Calculated properties

At the r²SCAN level, GdCmS3 (space group Pnma) shows a field gradient Vzz (Gd) of -6.94 ×10²¹ V/m², a field gradient's asymmetry (Gd) of 0.50, a quadrupole coupling size (Gd) of 213 MHz and a highest NQR line (Gd) of 111 MHz.
At the r²SCAN level, the Fe-Ni-Sn compound FeNiSn4 (space group P4/mcc) shows a field gradient Vzz (Fe) of 0.35 ×10²¹ V/m², a field gradient's asymmetry (Fe) of 0.00, a field gradient Vzz (Ni) of -3.54 ×10²¹ V/m², a field gradient's asymmetry (Ni) of 0.00, a quadrupole coupling size (Ni) of 13.9 MHz and a highest NQR line (Ni) of 6.93 MHz.
According to r2SCAN+rVV10, C20H14S2 (space group P21/c) has a field gradient Vzz (S) of 18.0 ×10²¹ V/m², a field gradient's asymmetry (S) of 0.96, a quadrupole coupling size (S) of 30.2 MHz and a highest NQR line (S) of 17.3 MHz.
According to r²SCAN, the Rh-In-Sn compound Rh2In2Sn (space group P4/mbm) has a field gradient Vzz (Sn) of 27.5 ×10²¹ V/m² and a field gradient's asymmetry (Sn) of 0.00.